PBE0@PBE gives cotunnite-type MgH2 a calculated band gap of 3.47 eV.

GGA-PBEsol gives BeZn2Cu3 (P-3m1) a density of 7.941 g/cm³, a mean distance to the nearest neighbour of 2.423 Å, a lattice constant a of 4.012 Å, a lattice constant c of 4.956 Å, a mean distance from Be to its 8 nearest neighbours of 2.445 Å and a mean distance from Zn to its 8 nearest neighbours of 2.474 Å.